DFT results

formula, space group, system, functional, remark, result, expt.
orthorhombic AlCuSSe, #24, -, r2SCAN, -, Raman shift Δν̃ of the most intense peak 282 cm⁻¹; percentage of the total Raman spectral area in the strongest line 40; scattering efficiency of the strongest Raman line 1000 ×10⁻⁹ per cm per sr; total Raman scattering efficiency S 2600 ×10⁻⁹ per cm per sr; average electronic dielectric constant 6.47, -
rhombohedral Bi3Mg2O14Sb3, #166, -, r2SCAN, has imaginary modes, largest imaginary phonon frequency -136 cm⁻¹; highest phonon frequency ω_max 804 cm⁻¹, -
ScTiNiSi2, C2/m, -, r2SCAN, -, elastic modulus c44 85.9 GPa; elastic modulus c55 91.6 GPa; elastic modulus c66 86.6 GPa; elastic modulus c15 7.9 GPa; elastic modulus c25 6.3 GPa; elastic modulus c35 6.0 GPa, -
EuY2Se4, Pnma, -, r2SCAN+rVV10 shifted to the HSE06 gap, -, calculated E_onset − E_g 0.00 eV; energy at which direct absorption first reaches 10 per micrometre 2.63 eV; α_direct at λ = 589 nm 6.2 per μm; maximum theoretical PV efficiency for a 0.5-micrometer-thick absorber (direct absorption only) 28.0 %, -
tetragonal CrCu2GeSe4, #121, "biaxial ε_∥ = +3%, (001) plane", PBEsol+DMFT, -, maximum PM-phase persistent d-shell moment 4.315 μ_B; largest equal-time local magnetic moment of any d shell 4.401 μ_B, -
CsK3Si2As4, Cm, (100) surface, r2SCAN+rVV10, from the mean of two faces 0.7 eV apart, surface χ (semilocal DFT) 1.22 eV; surface semi-local DFT ionization potential (IP) 2.48 eV, -
2H-copper gallium oxide, #194, -, r2SCAN, -, mean energy of the longitudinal polar phonons 71 meV, -
LiAl3, R-3m, (10-17) surface, PBEsol, -, electron work function 3.73 eV, -
monoclinic AuTe6V2, #12, -, r2SCAN+rVV10, -, density of states at the Fermi level with spin-orbit coupling 0.38 per eV per atom, -
InAs0.625Sb0.375/In0.8125Al0.1875As on GaSb(001), -, -, HSE06 + spin-orbit coupling, a layer has next to no gap, electron barrier from InAs0.625Sb0.375 into In0.8125Al0.1875As 0.078 eV; hole barrier from InAs0.625Sb0.375 into In0.8125Al0.1875As 0.447 eV; calculated band gap E_g of InAs0.625Sb0.375 0.022 eV; calculated band gap E_g of In0.8125Al0.1875As 0.548 eV, -
orthorhombic CeH5Mn, #63, -, r2SCAN, -, solar-weighted absorptance of an optically thick sample 72 %; daylight transmittance of a 10 nm film 64 %; hyperbolic bandwidth 0.00 eV; average interband ε₂ between 800 and 2500 nm 11, -
monoclinic AgO6Sr2W, #12, -, r2SCAN, -, lattice parameter along the a axis 10.26 Å; lattice constant b 5.571 Å; cell length c 5.647 Å; density 6.747 g/cc; mean NN distance 2.052 Å; angle between the a and c axes of the conventional cell 120.9 degrees, -
α-La2O6W, -, at a temperature of 300 K, r2SCAN, -, lattice thermal conductivity along the a axis 1.8 W/(m·K); LTC along the b-axis 1.1 W/(m·K); κ_lat (c axis) 1.6 W/(m·K), -
L12-ordered Fe3Pt, -, "biaxial ε_∥ = +1%, (111) plane", r2SCAN, -, lattice parameter along the a axis 3.736 Å; density 11.56 g/cc; mean NN distance 2.610 Å; shortest Fe–neighbor distance in the first coordination shell 2.610 Å; longest Fe bond length in the first coordination shell 2.673 Å; out-of-plane strain ε_⊥ for the (111) orientation -2.608 %, "unstrained Fe3Pt (L1_2, Pm-3m): a = 3.73 Å (ordered, below 850 C)"
Al0.4375Ga0.5625Sb/Al0.0625Ga0.9375Sb on Al0.0625Ga0.9375Sb(001), -, -, HSE06 + spin-orbit coupling, -, electron barrier from Al0.4375Ga0.5625Sb into Al0.0625Ga0.9375Sb -0.324 eV; hole barrier from Al0.4375Ga0.5625Sb into Al0.0625Ga0.9375Sb -0.160 eV; calculated band gap E_g of Al0.4375Ga0.5625Sb 1.121 eV; calculated band gap E_g of Al0.0625Ga0.9375Sb 0.637 eV, -
YbCuW2O8, P2/c, "(010) surface, ending in 4 O over Yb", r2SCAN, -, site-projected magnetic moment of the outermost Yb atoms 0.63 μ_B, -
"Fm-3m YN(100) on P6_3/mmc InGaO3(0001), coincidence cell 2", -, -, r2SCAN+rVV10 with HSE06 band edges, -, hole barrier from YN into InGaO3 3.27 eV; electron barrier from InGaO3 into YN 1.04 eV, -
P6_3/mmc NbSe2(0001) on top of Pnma TlF3(010), -, -, r2SCAN+rVV10, this method failed a lab check: work of separation, work of interfacial separation 0.41 J/m2, -
TiMo3S6Te2, P3m1, -, rev-vdW-DF2, -, electronic DOS in a window of about ±0.4 eV centered on the Fermi energy 0.245 states/eV per atom, -
tetragonal ordered Cd0.5Zn0.5SiP2, #82, -, r2SCAN, -, centroid of the occupied P 3p PDOS (E_VBM = 0) -2.90 eV, -
cubic GaIrMgRu, #216, -, PET-OMat-S (machine-learned potential), -, isotropic aggregate V_P 4.973 km/s; transverse sound velocity v_t of the polycrystalline aggregate 2.600 km/s; Debye temperature Θ_D from the average sound velocity 355.6 K, -
orthorhombic Ni3Pd3Pt2, #71, -, r2SCAN, -, ⟨V_Bader⟩(Ni) 10.8 Å3; ⟨V_Bader⟩(Pd) 14.8 Å3; ⟨V_Bader⟩(Pt) 16.1 Å3, -
CrN, P63/mmc, -, r2SCAN, -, shortest Cr–N bond length 2.06 Å, -
tetragonal Au4BiIn2Sb2Sn3, #121, -, PET-MAD-S 1.6 (machine-learned potential), -, E_f -0.07 eV per atom, -